First-principles data

formula & space group & theory & result \\
\hline
Pt$_2$Al$_2$Si & #164 & rev-vdW-DF2 & volume of the unit cell (5 atoms) 79.70 Å³ \\
YScSi$_2$O$_7$ & #5 & DFT (r2SCAN) & unit cell volume 267.3 Å³; number of atoms in the cell 22 \\
Pb$_4$Sn$_3$Se$_7$ & #166 & MACE-MPA-0 (machine-learned potential) & unit-cell volume (hexagonal axes, Z = 3) 1223 Å³; volume per atom 29.13 Å³ \\
Ti$_4$Mn$_2$Si$_5$ & #72 & DFT (r2SCAN) & unit-cell volume 606.3 Å³; number of formula units Z 4; volume per atom 13.78 Å³ \\
PuPt & #63 & PET-OMat-S (machine-learned potential) & unit cell volume (8 atoms) 181.7 Å³ \\
Na$_{10}$CaSn$_{12}$ & #217 & DFT (r2SCAN) & unit cell volume (Z = 2) 1409 Å³ \\
Co$_{12}$Rh$_3$Pt & #229 & DFT (r2SCAN) & unit-cell volume 383.0 Å³; number of formula units Z 2; volume per atom 11.97 Å³ \\
ordered Si$_{0.5}$Ge$_{0.5}$ & #51 & DFT (PBEsol) & cell volume V 85.75 Å³; number of atoms in the cell 4; volume per atom 21.44 Å³ \\